According to r2SCAN+rVV10, AlSb (P-421m) has a unit cell volume (Z = 6) of 367.4 Å³.
At the PET-MAD-S 1.6 (machine-learned potential) level, the barium cadmium tin arsenide Ba4CdSnAs4 (Cm, no. 8) shows a unit cell volume of 668.0 Å³ and a number of atoms in the cell of 20.
According to r2SCAN+U+rVV10, Bi2MnGaO6 (Cm) has a unit cell volume of 256.4 Å³ and a number of atoms in the cell of 20.
At the r²SCAN level, ZnMg2S2Te (Cmc21, no. 36) shows a unit cell volume (24 atoms) of 590.0 Å³ and a volume per atom of 24.58 Å³.
At the PBEsol level, TiHfGe2O8 (Cmm2, no. 35) shows a unit cell volume of 250.1 Å³, a number of atoms in the cell of 24 and a volume per atom of 10.42 Å³.
According to HSE06+D3, ZnSiSb2 (I-42d, no. 122) has a unit cell volume (16 atoms) of 421.0 Å³ and a volume per atom of 26.31 Å³.
According to r²SCAN, Rb5Hf2Cl13 (C2/m) has a unit cell volume (40 atoms) of 1305 Å³.
At the PBEsol level, body-centered cubic titanium shows a unit cell volume (2 atoms) of 33.00 Å³ and a volume per atom of 16.50 Å³.
According to r²SCAN, the W-Ag-Rh-Al compound W4AgRhAl6 (P-3m1, no. 164) has a unit cell volume (12 atoms) of 174.6 Å³.
At the PET-OMat-S (machine-learned potential) level, Pd5Ag (P4/mmm) shows a unit cell volume (Z = 1) of 94.14 Å³.
According to HSEsol+SOC, VTa3C2Si2 (Pm, no. 6) has a unit cell volume of 102.9 Å³ and a number of atoms in the cell of 8.
According to r2SCAN+U, the manganese iron fluoride MnFeF6 (C2/c, no. 15) has a unit cell volume (32 atoms) of 554.6 Å³.